DFT results

Na2Ru(OH)6 (P-3, #147) | r2SCAN+rVV10 | magnetic moment: 0.00 μB per formula unit
iron silver oxide FeAgO4 (I-4, #82) | OFR2 (remark: another spin order may be lower) | net magnetic moment: 1.02 μB/formula unit
titanium bismuth selenide TiBiSe2 (P-6m2, #187) | PBEsol | total magnetic moment per formula unit: 0.34 μB
stannous selenide (I4mm, #107) | r2SCAN+rVV10 | total magnetic moment per formula unit: 0.00 μB
neptunium dihydride (Fm-3m, #225) | HSE06 (remark: not the ground state) | total spin moment: 3.53 μB per formula unit
MnZr(BO3)2 (R-3, #148) | r2SCAN+U | total magnetic moment per formula unit: 0.00 Bohr magnetons
alpha-Zr2N2S | r2SCAN+rVV10 | magnetic moment: 0.00 μB/formula unit
chromium gallium oxide CrGa2O4 (P-3m1, #164) | LDA (remark: another spin order may be lower) | total spin moment: 3.40 μB per formula unit
yttrium hafnate pyrochlore | r2SCAN | magnetic moment per formula unit: 0.00 μB
B2SeS2 (C2/c) | r2SCAN+rVV10 | total magnetic moment per formula unit: 0.00 Bohr magnetons
In27AsP26 (F-43m, #216) | r2SCAN+rVV10 | total spin moment: 0.00 μB per formula unit
iron palladium boride FePdB2 (Imma, #74) | r2SCAN+rVV10 (remark: another spin order may be lower) | magnetic moment: 1.06 μB per formula unit
cesium osmium fluoride CsOsF8 (P4/nmm, #129) | r2SCAN | magnetic moment: 0.00 μB per formula unit
C7H4CoO2S (C2/c) | r2SCAN+rVV10 | total moment μ_tot: 0.00 μB per formula unit
YbNi3Ga2 intermetallic (P6/mmm, #191) | r2SCAN | total spin moment: 0.23 μB/formula unit
sodium cadmium fluoride Na2CdF4 (I-42d, #122) | r2SCAN | magnetic moment: 0.00 μB/formula unit